{"compound": "orthorhombic BFeO6Rh2", "space_group": "Pnma, #62", "method": "r2SCAN+U", "net magnetic moment [μB/atom]": 0.00}
{"compound": "monoclinic CdCrF5", "space_group": "C2/c, #15", "method": "r2SCAN+U", "net magnetic moment [μB/atom]": 0.00}
{"compound": "orthorhombic GaNV3", "space_group": "Cmcm, #63", "method": "r2SCAN meta-GGA", "remark": "the magnetic order is undecided", "net magnetic moment [μB/atom]": 0.00}
{"compound": "AcBiSb2O8", "space_group": "C2", "method": "r2SCAN meta-GGA", "net magnetic moment [μB/atom]": 0.00}
{"compound": "skutterudite P3Rh", "method": "r2SCAN meta-GGA", "net magnetic moment [μB/atom]": 0.00}
{"compound": "triclinic MoO8V2", "space_group": "P1, #1", "method": "r2SCAN meta-GGA", "net magnetic moment [μB/atom]": 0.00}
{"compound": "orthorhombic HO2Y", "space_group": "Pca2_1, #29", "method": "GGA-PBE", "net magnetic moment [μB/atom]": 0.00}
{"compound": "orthorhombic Li3O4Ta", "space_group": "Pmn2_1, #31", "method": "GGA-PBE", "net magnetic moment [μB/atom]": 0.00}
{"compound": "monoclinic Ag4Tm2Zn3", "space_group": "C2/m, #12", "method": "r2SCAN meta-GGA", "remark": "4f moments left out", "net magnetic moment [μB/atom]": 0.00}
{"compound": "tetragonal KMn4NaP4", "space_group": "P4/mmm, #123", "method": "r2SCAN meta-GGA", "net magnetic moment [μB/atom]": 0.00}
{"compound": "orthorhombic ClHfS", "space_group": "Pmmn, #59", "method": "r2SCAN meta-GGA", "net magnetic moment [μB/atom]": 0.00}
{"compound": "rhombohedral AgAs2Cd4Rb", "space_group": "R-3m, #166", "method": "r2SCAN meta-GGA", "net magnetic moment [μB/atom]": 0.00}
{"compound": "monoclinic Cu3O2Rb", "space_group": "C2/c, #15", "method": "r2SCAN meta-GGA", "net magnetic moment [μB/atom]": 0.00}
{"compound": "orthorhombic B4VZr", "space_group": "Cmmm, #65", "method": "r2SCAN meta-GGA", "net magnetic moment [μB/atom]": 0.00}
{"compound": "monoclinic Ba2HNbO6Sr", "space_group": "P2_1, #4", "method": "r2SCAN meta-GGA", "net magnetic moment [μB/atom]": 0.00}
{"compound": "orthorhombic HgPd2", "space_group": "Immm, #71", "method": "r2SCAN+rVV10", "net magnetic moment [μB/atom]": 0.00}
{"compound": "orthorhombic F2O3Si2", "space_group": "Fdd2, #43", "method": "r2SCAN meta-GGA", "net magnetic moment [μB/atom]": 0.00}
{"compound": "cubic LiO3Pa", "space_group": "Pm-3m, #221", "method": "r2SCAN meta-GGA", "net magnetic moment [μB/atom]": 0.00}
{"compound": "tetragonal Co2Si2Th", "space_group": "I4/mmm, #139", "method": "r2SCAN meta-GGA", "net magnetic moment [μB/atom]": 0.25}
{"compound": "PdGaO2", "space_group": "R-3m", "method": "r2SCANh", "net magnetic moment [μB/atom]": 0.00}
{"compound": "CdP4", "space_group": "P21/c", "method": "r2SCAN+rVV10", "net magnetic moment [μB/atom]": 0.00}
{"compound": "rhombohedral CdInNi3S2", "space_group": "R-3m, #166", "method": "GGA-PBEsol", "net magnetic moment [μB/atom]": 0.00}
{"compound": "trigonal GeHfTe4", "space_group": "P-3m1, #164", "method": "r2SCAN+rVV10", "net magnetic moment [μB/atom]": 0.00}
{"compound": "trigonal Cr2CH2", "space_group": "P-3m1, #164", "method": "r2SCAN+rVV10", "net magnetic moment [μB/atom]": 0.07}